Experimentally, BaGe2S5 (Fd-3m) has a density of 3.48 g/cm³ (cubic). r²SCAN+rVV10 gives BaGe2S5 (space group Fd-3m, cubic) a theoretical density of 3.53 g/cc, an energy above the convex hull of competing phases of -9 meV atom⁻¹ and a cohesive energy per atom of 4.22 eV atom⁻¹.